Simulation summary

According to GFN1-xTB (tight binding), HgPb3Se2Te2 in Cmmm has a volume of the conventional unit cell of 439.5 Å³ and a number of formula units Z of 2.
According to r²SCAN, Ti3GaC in Cmcm has a unit cell volume of 280.9 Å³ and a number of formula units Z of 4.
According to MACE-MPA-0 (machine-learned potential), V2WTa2C5 in R-3m has a cell volume (hexagonal axes) of 305.4 Å³ and a number of formula units Z of 3.
At the GGA-PBEsol level, ZrTaC2 in R-3m shows a unit cell volume (hexagonal axes, 12 atoms) of 140.9 Å³.
According to PBE+D3, MgCdZnO3 in P3m1 has a unit cell volume of 81.48 Å³, a number of atoms in the cell of 6 and a volume per atom of 13.58 Å³.
According to r²SCAN, K2NaSrCaY3Mn4O16 in P-1 has a unit-cell volume (Z = 2) of 683.8 Å³.
At the CHGNet 0.3.0 (machine-learned potential) level, ZrTiO4 (zirconium titanate) in Pc shows a cell volume of 136.6 Å³, a number of atoms in the cell of 12 and a volume per atom of 11.38 Å³.
According to GGA-PBEsol, Ag6InAu in Pmm2 has a unit cell volume (8 atoms) of 137.5 Å³ and a volume per atom of 17.18 Å³.
According to r2SCAN+rVV10, NaRu2O4 in P-1 has a conventional cell volume (14 atoms) of 170.0 Å³.
At the GGA-PBE level, In7BAs8 in Pmm2 shows a conventional cell volume (Z = 1) of 445.8 Å³ and a volume per atom of 27.86 Å³.
At the PET-OMAD-S+D3(BJ) (machine-learned potential) level, Bi3SbSe4Te2 in Cm shows a cell volume (Z = 2) of 552.2 Å³.
At the GGA-PBE level, FeCo2 in I4/mmm shows a unit cell volume (Z = 2) of 67.08 Å³.
At the r²SCAN level, stannite CuZn2GaSe4 in I-42m shows a cell volume of 356.2 Å³, a number of formula units Z of 2 and a volume per atom of 22.26 Å³.
At the GGA-PBEsol level, Sr2Zn2GeSn in P-6m2 shows a unit cell volume of 153.2 Å³ and a number of formula units Z of 1.
According to r²SCAN, Hf6PdSb2 in P-62m has a cell volume V of 190.0 Å³ and a number of formula units Z of 1.
According to r²SCAN, Ba3Nb2O7 in I4/mmm has a cell volume (24 atoms) of 362.9 Å³.
At the PBE+D3(BJ) level, AsVSe4 in P-6m2 shows a unit cell volume (Z = 1) of 125.2 Å³.
At the PET-OMat-S+D3(BJ) (machine-learned potential) level, HgMg4S5 in I-4 shows a cell volume of 458.2 Å³ and a number of atoms in the cell of 20.
At the GGA-PBEsol level, Ca6HfSe2S6 in Fm-3m shows a unit cell volume of 1455 Å³, a number of formula units Z of 4 and a volume per atom of 24.26 Å³.
At the BEEF-vdW level, MgGa in C2/m shows a unit cell volume (Z = 4) of 159.3 Å³.
According to r2SCAN+D3(BJ), 1T-titanium disulfide in P-3m1 has a volume of the unit cell (3 atoms) of 57.03 Å³ and a volume per atom of 19.01 Å³.
At the revPBE level, NiTi2S4 in C2/m shows a volume of the unit cell (14 atoms) of 234.0 Å³ and a volume per atom of 16.71 Å³.
At the GGA-PBE level, Na2Pt in P63/mmc shows a volume of the conventional unit cell of 129.9 Å³ and a number of formula units Z of 2.
At the r2SCAN+D4 level, U2RhBi2 in Pn-3m shows a unit cell volume (10 atoms) of 286.7 Å³.
At the r²SCAN level, Mg2InN in Cmcm shows a cell volume V (16 atoms) of 268.5 Å³.
At the MS-B86bl level, GaSbO4 (gallium antimonate) in F-43m shows a volume of the conventional unit cell (24 atoms) of 610.2 Å³.
According to SevenNet-l3i5 (machine-learned potential), Al5InAs4Sb2 in C222 has a unit cell volume (Z = 2) of 646.7 Å³.
According to r2SCAN+rVV10, CuCd2GaTe4 in I-4 has a unit cell volume (Z = 2) of 488.0 Å³ and a volume per atom of 30.50 Å³.
At the PBE+D3(BJ) level, InGa5Se4S2 in Cm shows a cell volume of 585.3 Å³ and a number of formula units Z of 2.
At the PET-MAD-S 1.6 (machine-learned potential) level, Pd4S (tetrapalladium sulfide) in P-421c shows a unit cell volume (10 atoms) of 150.0 Å³.
At the MACE-MPA-0 (machine-learned potential) level, HgZnSTe in R3m shows a volume of the unit cell (hexagonal axes) of 339.4 Å³ and a number of formula units Z of 3.
According to r²SCAN, SrLaSi3 in Cmcm has a unit-cell volume (20 atoms) of 479.2 Å³.